First-principles data

* NaEuAlH6 in F-43m: r2SCAN+U mean combined spin moment of each Eu atom and the polarization it induces 7 Bohr magnetons
* K₅CrO₄F₂ in Amm2, #38: r2SCAN+U mean combined spin moment of each Cr atom and the polarization it induces 1 Bohr magnetons
* Bi₂NiRuO₈ in Cmmm, #65: r2SCAN meta-GGA mean combined spin moment of each Ni atom and the polarization it induces 1.87 Bohr magnetons, mean combined spin moment of each Ru atom and the polarization it induces 2.12 Bohr magnetons
* Pr₃OsO₇ in Cmcm, #63: r2SCAN meta-GGA mean combined spin moment of each Os atom and the polarization it induces 2.8 Bohr magnetons
* Ag₄MnCl₆F in F4̄3m, #216: r2SCAN meta-GGA mean combined spin moment of each Mn atom and the polarization it induces 3.99 Bohr magnetons
* YCrMoO₆ in P3̄1c, #163: r2SCAN+U mean combined spin moment of each Cr atom and the polarization it induces 3 Bohr magnetons
* FrEuBr₃ in Cmcm, #63: r2SCAN+U mean combined spin moment of each Eu atom and the polarization it induces 6.96 Bohr magnetons
* KMn₃FeO₈ in Cm, #8: r2SCAN meta-GGA mean combined spin moment of each Fe atom and the polarization it induces 4.73 Bohr magnetons
* Ba2Co(PO4)2 in P21/c: r2SCAN+U mean combined spin moment of each Co atom and the polarization it induces 3 Bohr magnetons
* ScNi4Pt in F-43m: r2SCAN meta-GGA mean combined spin moment of each Ni atom and the polarization it induces 0.46 Bohr magnetons
* Rb3CaMn2F9 in P-3m1: r2SCAN+U mean combined spin moment of each Mn atom and the polarization it induces 5 Bohr magnetons
* FeCl2F in Pnna: r2SCAN+U mean combined spin moment of each Fe atom and the polarization it induces 5 Bohr magnetons
* K2CuP2O7 in P-421m: r2SCAN+U mean combined spin moment of each Cu atom and the polarization it induces 1 Bohr magnetons
* Li₆FeO₄ in P4₂/nmc, #137: r2SCAN+U mean combined spin moment of each Fe atom and the polarization it induces 4 Bohr magnetons
* (NH₄)₂NaVF₆ in C2/m, #12: r2SCAN+U mean combined spin moment of each V atom and the polarization it induces 2 Bohr magnetons
* Cs3GdP2S8 in P21: r2SCAN+rVV10 mean combined spin moment of each Gd atom and the polarization it induces 7 Bohr magnetons